Computed values

| formula | space group | system | theory | remark | net magnetization [Bohr magnetons per atom] |
|---|---|---|---|---|---|
| calcium scandium oxide (CaSc2O) | P4/nmm | - | r²SCAN | the magnetic order is undecided | 0.12 |
| lead manganese oxide (Pb2MnO3) | P-3m1 | - | rMS-RPBEl | - | 0.67 |
| RhPt3 | I4/mmm | - | r²SCAN | - | 0.51 |
| strontium manganese tungsten oxide (Sr3Mn2WO9) | P-3m1 | - | r²SCAN | - | 0.53 |
| Ca2Fe2Si5O14(OH) | P-1 | - | r2SCAN+U | - | 0.00 |
| potassium chromium titanium oxide (K3Cr3TiO8) | R-3m | - | r2SCAN+U | - | 0.00 |
| iron cobalt silicide (FeCo3Si2) | C2/m | at 5 GPa | HSE12s | - | 1.17 |
| Fe-Co compound Fe5Co | Cmmm | on the lattice of Fe5Ir | GGA-PBEsol | - | 2.37 |
| MnInTeO6 | Pc | - | r2SCAN+U | - | 0.00 |
| fluorite-type LaH2 | - | - | HSEsol | - | 0.00 |
| mercury vanadium oxide (HgVO3) | P-1 | - | HSEsol | - | 0.00 |
| Ca2Sc2O5 | C2/m | - | r²SCAN | - | 0.00 |